r²SCAN+rVV10 predicts that CaLaPS (space group R3m) (at 600 K) has a median mean free path of heat carriers of 16 nm, a κ-weighted median phonon speed of 2.5 km s⁻¹ and a median τ_ph (heat carriers) of 5.4 ps.

LDA predicts that Sr2SnI6 (space group C2/m) (-1.5% biaxial strain in the (001) plane) has a strain energy of 1.657 meV/atom and an average in-plane stress (σ_xx + σ_yy)/2 (tensile > 0) of -0.463 GPa.

r2SCAN gives BaSr2Zn4 (space group Immm) a Ba-site V_zz of -6.18 ×10²¹ V/m², an asymmetry parameter η of the Ba EFG tensor of 0.31, a magnitude of the Ba quadrupole coupling constant of 35.2 MHz, a highest zero-field quadrupole resonance frequency of the Ba nuclei of 17.9 MHz, a Sr-site V_zz of -1.62 ×10²¹ V/m² and an asymmetry parameter η of the Sr EFG tensor of 0.07.

r2SCAN gives RbTlGeSeS2 (space group C2/m) an electronic band gap at the r2SCAN level without SOC of 1.84 eV.

r²SCAN+rVV10 predicts that Cr2Rh3 (space group I4/mmm) has a V/N of 13.4 Å³/atom.

r2SCAN predicts that barium iron iridium arsenide (BaFeIrAs2) (space group I-4m2) has a Ba 5p electron count per atom (filled states) of 6.0, a centroid of the occupied Ba 5p PDOS (E_F = 0) of -14.25 eV, a Fe 3d electron count per atom (filled states) of 6.7, a centroid of the occupied Fe 3d PDOS (E_F = 0) of -3.18 eV, an Ir 5d electron count per atom (filled states) of 8.1 and a centroid of the occupied Ir 5d PDOS (E_F = 0) of -3.38 eV.

r2SCAN predicts that lanthanum oxide (La2O3) (space group P42/nmc) has a formation energy per atom of -3.64 eV/atom. Experimentally, La2O3 (A-type, P-3m1) has a formation enthalpy of -1793.7 kJ/mol (298 K).

r²SCAN+rVV10 gives platinum vanadium sulfide (PtV2S6) (space group C2/m) a geometric thickness of one layer (without vdW radii) of 3.52 Å, a d_interlayer (bulk) of 5.78 Å and a shortest distance between atoms in adjacent layers of 3.36 Å.

LDA predicts that magnesium selenide (MgSe2) (space group R-3m) has a theoretical bandgap of 0.00 eV.

r2SCAN predicts that titanium nitride (Ti3N2) (space group R3m) has a density of 5.062 g/cm3, a ⟨d_NN⟩ of 2.065 Å, a unit-cell edge length a of 2.990 Å, a c lattice constant of 21.82 Å and an average Ti-site bond length (first coordination sphere) of 2.105 Å.

r²SCAN+rVV10 predicts that amorphous Si69Y23B8 oxide (remark: a learned potential made the glass) has a density of 2.986 g/cm3, a tensile modulus of 68.283 GPa, a mean cation coordination number of 4.375, an average distance between bonded atoms of 1.825 Å and a formation energy of -3.127 eV/atom.

r²SCAN+rVV10 gives rubidium mercury telluride (Rb2Hg3Te2) (space group C2/m) a theoretical spin-orbit-corrected direct band-gap energy of 0.28 eV.